Computed values

Q: What does r²SCAN+rVV10 give for monoclinic ordered Hf0.5Zr0.5SnO3 [P2_1/c]?
A: The ρ_calc is 7.28 g/cm^3, the energy above the convex hull of competing phases is 26 meV per atom and the cohesive energy is 6.53 eV per atom.

Q: What does HSE06 on a learned potential's paths give for V_Ag migration in orthorhombic Cu2AgPS4 [Pmn2_1] (ion charge: 1, path: the easiest)?
A: The E_m (hops between the migrating species' own sites only) is 1.09 eV.